First-principles data

| Formula | Space group | Case | Theory | Result |
|---|---|---|---|---|
| TiCuSi(210) surface | Pnma | - | RPBE | adsorption energy of atomic hydrogen at the GGA-RPBE level -0.36 eV |
| Mg6AgIn3 | P21/m | (31-1) surface | RPBE | adsorption energy of atomic hydrogen at the GGA-RPBE level -0.11 eV |
| Pd13Se2(001) surface | P-1 | - | RPBE | adsorption energy of atomic hydrogen at the GGA-RPBE level -0.35 eV; adsorption energy of atomic sulfur at the GGA-RPBE level -1.13 eV; hydrogen adsorption energy minus sulfur adsorption energy calculated with the RPBE functional 0.77 eV |
| Ac7Pt5Tl(001) surface | Cmcm | - | RPBE | adsorption energy of atomic hydrogen at the GGA-RPBE level -0.535 eV; adsorption energy of CO calculated with the RPBE functional -1.15 eV; ΔE_H* − ΔE_CO* from RPBE 0.62 eV |
| BiPdS(100) surface | P213 | - | RPBE | adsorption energy of atomic hydrogen at the GGA-RPBE level 0.17 eV |
| Cu4MnTe4(112) surface | I-42m | - | RPBE | adsorption energy of atomic hydrogen at the GGA-RPBE level 0.21 eV |